Calculated properties

We ran GFN1-xTB (tight binding) on WTiS2Se2 in P-3m1, No. 164 (remark: doubtful: it relaxed to a cell whose proportions differ from the given one's by over 8%) and found that its cell volume (12 atoms) is 210.9 Å³ and its volume per atom is 17.58 Å³.